compound	space group	theory	result
Ba2LaGaSe5	P-1	r2SCAN+rVV10	single-crystal elastic constant C24 1.4 GPa; single-crystal elastic constant C25 -0.2 GPa; single-crystal elastic constant C26 3.4 GPa; single-crystal elastic constant C34 1.7 GPa; single-crystal elastic constant C35 1.8 GPa; single-crystal elastic constant C36 3.3 GPa
Ta2Ni3Pt2	C2/m	r²SCAN	single-crystal elastic constant C44 134 GPa; single-crystal elastic constant C55 93.2 GPa; single-crystal elastic constant C66 134 GPa; single-crystal elastic constant C15 -15.5 GPa; single-crystal elastic constant C25 7.0 GPa; single-crystal elastic constant C35 1.2 GPa
Sc6Si2PSe3	C2/m	r²SCAN	single-crystal elastic constant C46 -8.5 GPa
Sc4Zr3O12 (scandium zirconate)	P-1	r²SCAN	single-crystal elastic constant C44 94.0 GPa; single-crystal elastic constant C55 104 GPa; single-crystal elastic constant C66 95.5 GPa; single-crystal elastic constant C14 -18.1 GPa; single-crystal elastic constant C15 6.4 GPa; single-crystal elastic constant C16 -4.5 GPa
CaZrTi2O7	P-1	r²SCAN	single-crystal elastic constant C44 108 GPa; single-crystal elastic constant C55 109 GPa; single-crystal elastic constant C66 84.4 GPa; single-crystal elastic constant C14 -1.7 GPa; single-crystal elastic constant C15 5.6 GPa; single-crystal elastic constant C16 12.3 GPa
Sc2TiNbN4	P2/m	r²SCAN	single-crystal elastic constant C11 491 GPa; single-crystal elastic constant C12 139 GPa; single-crystal elastic constant C13 153 GPa; single-crystal elastic constant C22 493 GPa; single-crystal elastic constant C23 151 GPa; single-crystal elastic constant C33 486 GPa
MnPdCu2	P4/mmm	r²SCAN	single-crystal elastic constant C11 209 GPa; single-crystal elastic constant C12 124 GPa; single-crystal elastic constant C13 124 GPa; single-crystal elastic constant C33 193 GPa; single-crystal elastic constant C44 96.7 GPa; single-crystal elastic constant C66 80.9 GPa
CoAl3O6	R3	r2SCAN+U	single-crystal elastic constant C15 -18.0 GPa